Simulation summary

Formula  Space group  Method  Result
monoclinic Bi₄As₃Se  Pm  r2SCAN+rVV10  mass density 8.54 g/cm^3; energy above the lowest-energy combination of other phases 57 meV per atom; cohesive energy 2.81 eV per atom; density of states at the Fermi energy 0.36 per eV per atom
monoclinic Li₄PdIrO₆  C2  r2SCAN  electron effective mass 6.70 m_0